formula & symmetry & method & remark & result & experimental value \\
\hline
Mg$_3$Mn$_2$N$_4$ & Pmmn & r2SCAN meta-GGA & - & maximum local moment m$_{max}$ 2.87 μB; magnetisation μ$_{0M}$ 0.00 T; abs((N_↑ − N_↓)/(N_↑ + N_↓)) at E$_F$ 0.00 %; E(lowest non-FM order) − E(FM) -45 meV per magnetic atom & - \\
HfO$_5$Ti$_3$ & Cc & r2SCAN+U & - & maximum local moment m$_{max}$ 1.18 μB; magnetisation μ$_{0M}$ 0.00 T & - \\
FeNi & R$\bar{3}$m & r2SCAN meta-GGA & - & maximum local moment m$_{max}$ 2.91 μB; magnetisation μ$_{0M}$ 1.83 T; abs((N_↑ − N_↓)/(N_↑ + N_↓)) at E$_F$ 71 %; E(lowest non-FM order) − E(FM) 83 meV per magnetic atom & Fe0.5Ni0.5 (alloy, Fm-3m): ordered moment 2.54 μB (single crystal, for Fe, 300 K, disordered, neutron scattering); FeNi (fcc, Fm-3m): saturation magnetisation 1.6 T \\
GaMn$_2$Pd & I4/mmm & r2SCAN meta-GGA & - & maximum local moment m$_{max}$ 3.94 μB; magnetisation μ$_{0M}$ 0.00 T; abs((N_↑ − N_↓)/(N_↑ + N_↓)) at E$_F$ 0.00 %; E(lowest non-FM order) − E(FM) -28 meV per magnetic atom & - \\
Ta$_2$Te$_5$ & P6$_3$/mmc & r2SCAN+rVV10 & the magnetic order is undecided & maximum local moment m$_{max}$ 0.28 μB; magnetisation μ$_{0M}$ 0.06 T; abs((N_↑ − N_↓)/(N_↑ + N_↓)) at E$_F$ 18 %; E(lowest non-FM order) − E(FM) 0.0 meV per magnetic atom & - \\
Co3O2F4 & P42/mnm & r2SCAN meta-GGA & - & maximum local moment m$_{max}$ 2.81 μB; magnetisation μ$_{0M}$ 0.00 T; E(lowest non-FM order) − E(FM) -92.4 meV per magnetic atom & - \\
SrCoSb2S5 & P21 & r2SCAN meta-GGA & - & maximum local moment m$_{max}$ 2.33 μB; magnetisation μ$_{0M}$ 0.00 T; E(lowest non-FM order) − E(FM) -39 meV per magnetic atom & - \\
FeIrSi & Pnma & r2SCAN meta-GGA & - & maximum local moment m$_{max}$ 3.03 μB; magnetisation μ$_{0M}$ 0.86 T; abs((N_↑ − N_↓)/(N_↑ + N_↓)) at E$_F$ 24 %; E(lowest non-FM order) − E(FM) 48 meV per magnetic atom & - \\